First-principles data

According to r2SCAN, Ce5YP6 (space group C2/m) has a magnetisation of 0.17 T and a spin polarisation at Fermi level of 86 %. According to r2SCAN, Tl2ZnNp3O12 (space group C2/m) has a magnetisation of 0.037 T and a spin polarisation at Fermi level of 100 %. According to r²SCAN+U, Ca2Mn2O5 (space group Cm) has a magnetisation of 0.84 T and a spin polarisation at Fermi level of 100 %. According to r²SCAN+U+rVV10, Tl2VBr4 (space group Pbam) has a magnetisation of 0.17 T. At the r²SCAN+rVV10 level, CsInNbCl6 (space group C2/c) shows a magnetisation of 0.041 T. At the r2SCAN level, TiMo2Cr2 (space group Cmcm) shows a magnetisation of 0.14 T and a spin polarisation at Fermi level of -50 %. According to r2SCAN, NpAm6O12 (space group R-3) has a magnetisation of 1.50 T. At the r²SCAN+U level, Nb4VO12 (space group P1) shows a magnetisation of 0.054 T. At the r²SCAN+U+rVV10 level, RbMnTiCl6 (space group C2/c) shows a magnetisation of 0.27 T. According to r²SCAN+rVV10, Tl3Ce2VSe6 (space group C2/m) has a magnetisation of 0.085 T and a spin polarisation at Fermi level of 26 %. At the r2SCAN level, Pu3F8 (space group Pm-3m) shows a magnetisation of 0.99 T and a spin polarisation at Fermi level of 100 %. At the r2SCAN level, YFe4Al8 (space group I4/mmm) shows a magnetisation of 0.43 T and a spin polarisation at Fermi level of -45 %. At the r2SCAN level, Ba3YPt2O9 (space group P-3m1) shows a magnetisation of 0.055 T and a spin polarisation at Fermi level of -91 %. At the r2SCAN level, RbLiHgF6 (space group P312) shows a magnetisation of 0.15 T. At the r2SCAN level, Ni3InTe2 (space group I4/mmm) shows a magnetisation of 0.094 T and a spin polarisation at Fermi level of 0.0 %. According to r²SCAN+rVV10, Nb3Se2S4 (space group P3m1) has a magnetisation of 0.16 T and a spin polarisation at Fermi level of -56 %.